Simulation summary

| Compound | Space group | Theory | Result |
|---|---|---|---|
| pyrite-type osmium ditelluride | - | DFT (r2SCAN) | cell volume V (Z = 4) 267.2 Å³; volume per atom 22.27 Å³ |
| intermetallic TaNb2Al9 | C2/m | DFT (PBEsol) | cell volume V 375.1 Å³; number of atoms in the cell 24; volume per atom 15.63 Å³ |
| intermetallic LaSrBi | Imm2 | PET-MAD-S 1.6 (machine-learned potential) | cell volume V (12 atoms) 430.5 Å³ |
| Ti3Nb3Rh4Cu4Al2 | Fmm2 | DFT (r2SCAN) | cell volume V (Z = 4) 942.7 Å³; volume per atom 14.73 Å³ |
| MgZrPtAg | F-43m | EAM (force field) | cell volume V (16 atoms) 298.3 Å³; volume per atom 18.64 Å³ |
| Pb3CdSeTe3 | Amm2 | DFT (PBE) | cell volume V (16 atoms) 549.4 Å³ |
| NaCl-type gallium antimonide | - | PET-OMAD-S (machine-learned potential) | cell volume V 185.0 Å³; number of formula units Z 4 |
| Sr3MgPtO6 | R-3c | PET-MAD-S 1.6 (machine-learned potential) | cell volume V (hexagonal axes) 894.2 Å³; number of formula units Z 6 |
| GaS (gallium(II) sulfide) | I4/mcm | DFT (LDA) | cell volume V (Z = 8) 307.8 Å³ |
| intermetallic TaWMo | Amm2 | DFT (PBEsol) | cell volume V 193.3 Å³; number of formula units Z 4 |
| InB3SbAs3 | Pm | MACE-MPA-0 (machine-learned potential) | cell volume V (8 atoms) 146.8 Å³ |
| In3GaNSb3 | Amm2 | PET-MAD-S 1.6 (machine-learned potential) | cell volume V (16 atoms) 444.3 Å³; volume per atom 27.77 Å³ |
| TaTiRu3 | Cmcm | MS-PBEl | cell volume V 299.2 Å³; number of formula units Z 4 |
| MgZrAs2 (magnesium zirconium arsenide) | I4_1/amd | DFT (r2SCAN) | cell volume V (16 atoms) 333.0 Å³ |
| intermetallic HfTaMo2 | Fm-3m | DFT (LDA) | cell volume V 264.2 Å³; number of formula units Z 4 |
| AuScTe3 (gold scandium telluride) | R-3m | r2SCAN+rVV10 | cell volume V (hexagonal axes, 30 atoms) 876.0 Å³ |
| ScFe3C (scandium iron carbide) | Pm-3m | DFT (r2SCAN) | cell volume V 60.00 Å³; number of formula units Z 1 |
| ScInGa2N4 (scandium indium gallium nitride) | C2/m | DFT (PBEsol) | cell volume V (16 atoms) 169.8 Å³ |
| SrMn2P2 | P-3m1 | SevenNet-l3i5 (machine-learned potential) | cell volume V 91.78 Å³; number of formula units Z 1 |
| MgZnSi2P4 | Cm | hybrid DFT (HSE06) | cell volume V 320.9 Å³; number of formula units Z 2 |
| face-centered cubic platinum | - | revPBE | cell volume V 63.26 Å³; number of atoms in the cell 4 |
| Fe-1212 (Sr2YCu2FeO7) | Ima2 | r2SCAN+U | cell volume V (52 atoms) 676.5 Å³ |
| Ge3Sn3C4 | R3m | DFT (PBEsol) | cell volume V (hexagonal axes) 484.1 Å³; number of formula units Z 3 |
| SrCo3O6 | C2/m | r2SCAN+U | cell volume V 238.0 Å³; number of atoms in the cell 20 |
| CuCdBS3 | P1 | HSEsol | cell volume V (12 atoms) 201.7 Å³; volume per atom 16.81 Å³ |
| L12 NiPt3 | - | EAM (force field) | cell volume V (4 atoms) 55.49 Å³; volume per atom 13.87 Å³ |
| Sr2ZrHfO6 (strontium zirconium hafnium oxide) | P4/mcc | DFT (PBEsol) | cell volume V (20 atoms) 272.5 Å³ |
| Nb2AuC | R-3m | DFT (PBEsol) | cell volume V (hexagonal axes, 12 atoms) 176.0 Å³; volume per atom 14.67 Å³ |
| intermetallic CrPt2Cd | P4/mmm | hybrid DFT (HSE06) | cell volume V (4 atoms) 63.28 Å³ |
| InGa3PSb3 | Pmm2 | vdW-DF-C09 | cell volume V (8 atoms) 225.5 Å³ |
| NaLi3H4 (sodium lithium hydride) | Pmmm | DFT (PBEsol) | cell volume V 76.02 Å³; number of formula units Z 1 |
| Heusler FeCo2Ga | - | MACE-MPA-0 (machine-learned potential) | cell volume V (16 atoms) 188.8 Å³; volume per atom 11.80 Å³ |